MgPtTiO4 (Imma); PET-OMat-S (machine-learned potential); unit cell volume (Z = 4): 343.3 Å³; volume per atom: 12.26 Å³
MgGaF5 (C2/c); r2SCAN0; unit-cell volume: 326.2 Å³; number of atoms in the cell: 28
Hf4AlC3 (P63/mmc); r2SCAN; cell volume (16 atoms): 233.1 Å³
Au6SBr2 (Pmm2); r2SCAN+rVV10; volume of the unit cell (Z = 1): 211.0 Å³
InN (R3m); PBEsol; cell volume (hexagonal axes, 30 atoms): 465.4 Å³
ordered Sr0.5Ca0.5HfO3 (P4/mmm); SevenNet-0 (machine-learned potential); unit cell volume (10 atoms): 140.2 Å³
Ba2SnTiO6 (P4/mmm); SevenNet-0 (machine-learned potential); volume of the unit cell: 138.9 Å³; number of atoms in the cell: 10
Hf2ZrSiO8 (Pm); PBEsol; cell volume V: 221.2 Å³; number of atoms in the cell: 12
Na2LiSb (P6_3mc); PBEsol; volume of the conventional unit cell (8 atoms): 206.8 Å³
BaTlSe6I (P-6m2); r2SCAN+rVV10; unit cell volume: 317.3 Å³; number of atoms in the cell: 9
Ti2MoPb (P4/mmm); r2SCAN; volume of the conventional unit cell: 71.36 Å³; number of atoms in the cell: 4
Ni5Zn2Sn (I4/mmm); r2SCAN; cell volume V: 193.0 Å³; number of atoms in the cell: 16
Li2PbF6 (P-31m); PBE0; cell volume V (Z = 1): 103.1 Å³
YIn2Ga6 (P6/mmm); PBEsol; cell volume (Z = 1): 180.8 Å³
Zr2Zn3Al (Pmm2); r2SCAN+rVV10; unit-cell volume: 102.4 Å³; number of atoms in the cell: 6
La2W2O9 (P2_1/c); r2SCAN; unit-cell volume (52 atoms): 692.1 Å³